{"compound": "rock salt lanthanum monophosphide", "space_group": "Fm-3m", "method": "r²SCAN+rVV10", "density [g/cm³]": 5.09, "energy above competing phases [meV/atom]": -237, "cohesive energy [eV/atom]": 5.71, "states at Fermi level [per eV per atom]": 0.02, "experiment": "density 5.18 g/cm³ (cubic, theoretical density), cohesive energy 1050 kJ/mol (heats of formation)"}